Q: What does r²SCAN give for Co$_2$NiSi$_6$ (P-3m1)?
A: The atomic volume is 12.6 Å3/atom.

Q: What does r²SCAN give for O$_{14}$S$_2$Te$_2$Yb$_2$Zn (P-1)?
A: The electron density-of-states effective mass is 12 mₑ, the effective density of states in the conduction band at 300 K is 1.1e+21 per cm³, the energy difference from the first conduction band to the next with the same spin is 0.00 eV, the energy of the opposite-spin conduction band minimum above the CBM is 3.78 eV, the effective mass of holes is 5.3 mₑ and the density-of-states mass m$_d$* for holes is 8.6 mₑ.

Q: What does GGA-PBEsol give for the (110) face of AlBiTe$_3$ (P2$_1$/m) (d$_{slab}$ = 11.1 Å)?
A: The surface ionization potential (IP) is 5.43 eV.

Q: What does PET-OMat-S (machine-learned potential) give for LaNPdSi (P4/nmm)?
A: The isotropic shear modulus μ (Hill approximation) is 53.62 GPa, the VRH Young's modulus is 141.1 GPa, the elastic tensor component C$_{11}$ is 158.7 GPa, the elastic tensor component C$_{12}$ is 94.55 GPa, the elastic tensor component C$_{13}$ is 106.7 GPa and the elastic tensor component C$_{33}$ is 250.8 GPa.

Task: estimate the r²SCAN result for Ba$_5$Br$_2$O$_9$Ru$_2$ (P6$_3$/mmc).
Answer: Ba 5p electron count per atom (filled states) 5.9, DOS-weighted average of E − E$_{VBM}$ over occupied Ba 5p states -11.65 eV, Ru 4d electron count per atom (filled states) 5.6, DOS-weighted average of E − E$_{VBM}$ over occupied Ru 4d states -4.05 eV, O 2p electron count per atom (filled states) 5.1 and DOS-weighted average of E − E$_{VBM}$ over occupied O 2p states -2.65 eV

Q: What does Boltzmann equation in r²SCAN give for LaO$_6$SbSi (P2$_1$/c)?
A: The relative coherence contribution to the lattice thermal conductivity at 300 K (BTE, r2SCAN) is 9.44 %, the highest-to-lowest directional ratio of lattice thermal conductivity κ$_l$ at 300 K obtained by solving the BTE with r2SCAN force constants is 2.19, the lattice thermal conductivity along the least conductive direction at 300 K (r2SCAN) is 2.30 W/mK, the average relative linewidth ⟨Γ/ω⟩ at 300 K from the r2SCAN phonon Boltzmann equation is 1.41 % and the direction-averaged lattice contribution to the thermal conductivity at 300 K from Boltzmann transport theory at the r2SCAN level is 3.48 W/mK.

Q: What does SevenNet-0 (machine-learned potential) give for MgPbSe$_3$Sn (P2$_1$/m)?
A: The atomic volume is 30.1 Å3/atom.

Task: estimate the r²SCAN+rVV10 shifted to the HSE06 gap result for CaGa$_6$Se$_{10}$ (C2).
Answer: refractive index n (λ → ∞) 2.50, optical dielectric constant 6.26, refractive index n (λ = 589 nm) 2.67, Δn (long-wavelength limit) 0.033, 589 nm birefringence 0.026 and threshold energy for direct absorption of 1 per micrometer 2.72 eV

Task: estimate the rev-vdW-DF2 result for S$_4$TaTi (Cc).
Answer: magnetic moment per atom 0.00 μB/atom

Q: What does optB88-vdW give for the (110) face of NbTaTi$_3$ (C2/m) (d$_{slab}$ = 12.8 Å)?
A: The average DOS within approximately ±0.2 eV of the Fermi level is 1.573 states/eV per atom.

Q: What does r²SCAN give for Bi$_2$IO$_4$Y (P4/mmm) (at 300 kelvin)?
A: The median phonon mean free path for heat conduction is 19 nm, the median group velocity of heat-carrying phonons is 2.0 km s⁻¹ and the τ$_{median}$ of heat-conducting phonons is 11 ps.

Task: estimate the r²SCAN with HSE06 band edges result for Va$_{\mathrm{S}}$ in lisiguangite (BiCuPtS$_3$) (Wyckoff position 4a (0.24, 0.13, 0.91)).
Answer: number of unpaired spins in charge state 0 0.00, number of unpaired spins in charge state -1 1 and number of unpaired spins in charge state -2 0.00

Task: estimate the r²SCAN shifted to the HSE06 gap + SOC result for FrAs4O6At (P6/mmm).
Answer: threshold energy for direct absorption of 1 per micrometer 3.40 eV, calculated excess of the optical onset over the energy gap 0.46 eV, threshold energy for direct absorption of 10 per micrometer 3.53 eV, direct absorption coefficient at 589 nm 0.00 per μm and theoretical maximum power conversion efficiency of a 0.5 μm thick solar cell from direct absorption 1.4 %

Task: estimate the r²SCAN result for Ge$_2$NpO$_8$Rb$_3$ (C2/m).
Answer: effective DOS N$_v$ (T = 300 K) 3.1e+20 per cm³, energy offset ΔE to the next same-spin valence band 0.41 eV and splitting between the highest spin-up and highest spin-down valence states 0.96 eV

Q: What does r²SCAN+rVV10 give for InSeTe (P2$_1$/c)?
A: The calculated smallest same-k valence-to-conduction gap with SOC is 1.14 eV.

Q: What does r²SCAN+rVV10 shifted to the HSE06 gap give for NaCmBr$_4$ (P-1)?
A: The 589 nm refractive index along an indicatrix axis inclined at 28° to b is 1.88, the principal refractive index at 589 nm (46° from a) is 1.91 and the refractive index (589 nm, 28° from c) is 1.92.

Q: What does MACE-MPA-0 (machine-learned potential) give for neutral Va$_{\mathrm{Si}}$ (site 2 of 3) in AgLa$_2$Pt$_3$Si$_4$ (P-4m2) (40-atom supercell, elemental reference states)?
A: The defect formation enthalpy ΔH$_f$ is 1.53 eV.

Task: estimate the r²SCAN result for Cr2TiO5 (C2/c).
Answer: mass per unit volume 4.76 g/cm3, energy above the convex hull of competing phases 53 meV/atom and cohesive energy of the solid 5.95 eV per atom

Q: What does r²SCAN give for CuMg$_2$Ni$_3$ (R-3m) (remark: metallic, and in good metals electrons carry most of the heat)?
A: The bulk/shear modulus ratio is 2.10, the longitudinal speed of sound is 5.89 km s⁻¹, the transverse elastic wave velocity v$_t$ is 3.18 km s⁻¹, the average speed of sound is 3.55 km s⁻¹, the θ$_D$ is 449 K and the minimum phonon thermal conductivity is 1.2 W/mK.

Task: estimate the HSE06 result for K$_2$CoCr$_4$O$_{14}$·2H$_2$O (P-1).
Answer: calculated E$_g$^dir 2.67 eV

Task: estimate the r²SCAN+rVV10 result for Bi (0001) on top of HfC (001).
Answer: work of separation 0.650 J m-2, adhesion work (no more than twice the surface energy of the metal) 0.622 J m-2, Young contact angle θ$_Y$ 0 ° and equilibrium interfacial distance d$_0$ 2.81 Å

Q: What does r²SCAN give for amorphous La65Si35 oxynitride with 12% N (remark: a learned potential made the glass)?
A: The energy of formation (E$_{form}$) is -3.208 eV per atom.

Task: estimate the r²SCAN + SOC result for As$_2$Te$_5$ (C2/m) (remark: The undoped crystal's own electrons and holes change the coefficient by 10 μV/K or more up to 10²⁰ per cm³ at 300 K, up to 10²⁰ at 600 K and up to 10²¹ at 900 K, and the second set's often at heavier doping and lower temperature too. Those values, of which some even have their sign reversed, hang on the overlap, and on giving electrons and holes the same relaxation time. r2SCAN can close a real gap. HSE06 gives these bands no gap).
Answer: intrinsic electrical conductivity in the most conductive direction divided by the relaxation time at 300 K 8.8 ×10¹⁸ per Ω m s, intrinsic electrical conductivity in the most conductive direction divided by the relaxation time at 600 K 15 ×10¹⁸ per Ω m s, intrinsic electrical conductivity in the most conductive direction divided by the relaxation time at 900 K 25 ×10¹⁸ per Ω m s, undoped conductivity-to-relaxation-time ratio in the second most conductive principal direction at 300 K 8.6 ×10¹⁸ per Ω m s, undoped conductivity-to-relaxation-time ratio in the second most conductive principal direction at 600 K 12 ×10¹⁸ per Ω m s and undoped conductivity-to-relaxation-time ratio in the second most conductive principal direction at 900 K 17 ×10¹⁸ per Ω m s

Q: What does r²SCAN give for the interface between amorphous Hf$_{0.1}$Zr$_{0.9}$O$_2$ and 4H-SiC (remark: a learned potential made the glass)?
A: The ρ (insulator) is 5.627 g/cm3 and the ε$_∞$ of the gate dielectric is 4.476.